First-principles data

| Crystal | Symmetry | Method | Largest electro-optic tensor element rij [pm/V] | (n³r)_max [pm/V] | Highest n³r normalized by the relative permittivity in the field direction [pm/V] |
|---|---|---|---|---|---|
| Mg2CdSeS2 | Cmc21 | r2SCAN and r2SCAN+rVV10 | 0.66 | 6.21 | 0.88 |
| Ca2ZnP2 | Cmc21 | r²SCAN | 1.10 | 26.0 | 1.62 |
| stannite Cu2ZnGeS4 | I-42m | r²SCAN | 3.80 | 88.7 | 8.43 |
| BaPtO3 | P63mc | r²SCAN | 1.26 | 17.6 | 1.13 |
| Mg2Mo3O8 | P63mc | r2SCAN and r2SCAN+U | 3.16 | 36.2 | 3.60 |
| ZnInGaSeS3 | P1 | r²SCAN | 3.99 | 54.5 | 5.94 |
| ZnGeAsP | Cc | r²SCAN | 3.77 | 155 | 11.5 |
| wurtzite-derived Zn3MoN4 | - | r²SCAN | 1.95 | 38.0 | 2.75 |
| defect chalcopyrite CdAl2Te4 | - | r2SCAN and r2SCAN+rVV10 | 4.48 | 86.0 | 8.95 |
| GaAl2As3 | Cc | r²SCAN | 1.73 | 47.9 | 4.29 |
| ZnAlON | Pca21 | r²SCAN | 1.81 | 17.4 | 1.86 |
| Ca5NbN5 | Cm | r²SCAN | 7.35 | 113 | 7.52 |
| YAuSe2 | Pmn21 | r2SCAN and r2SCAN+rVV10 | 3.03 | 83.7 | 4.00 |
| kesterite-type Cu2ZnSiSe4 | - | r²SCAN | 2.71 | 65.5 | 6.26 |
| HgZn2Te3 | Cc | r2SCAN and r2SCAN+rVV10 | 9.30 | 264 | 19.4 |
| Sr4Zn3F14 | P-62m | r²SCAN | 0.41 | 1.48 | 0.12 |
| HgZnS2 | Pmc21 | r²SCAN | 6.96 | 128 | 9.07 |
| CdIn4P4Se | R3m | r2SCAN and r2SCAN+rVV10 | 3.67 | 101 | 8.31 |
| MgGeF4 | C2 | r2SCAN and r2SCAN+rVV10 | 2.18 | 8.26 | 1.44 |
| CaBiO3 | R3 | r²SCAN | 4.63 | 41.9 | 2.90 |